Crystal, Space group, Functional, ħω_ph at 50% of cumulative ρ(77 K) [meV]
Mg2 Pt1, "I4/mcm, no. 140", r²SCAN, 12
YNi4P2, P42/mnm, r²SCAN, 19
As4 Ca1 Rh6, "P6̄m2, no. 187", r²SCAN, 13
N2 Nb3, "R3̄c, no. 167", r²SCAN, 21
La1 Pd1, "Cmcm, no. 63", r²SCAN, 8.0
Rh7 Sb6 Tb4, "Im3̄m, no. 229", r²SCAN, 11